DFT results

SrGaSnH (P3m1) by self-consistent phonons (a learned potential corrected by r²SCAN, on DFT's structure as the potential relaxed it when warm) -> SCPH phonon free energy at 300 K using a machine-learned potential corrected to r2SCAN 5.2 meV/atom, anharmonicity measure σ at 300 K from SCPH with an r2SCAN-corrected potential 0.34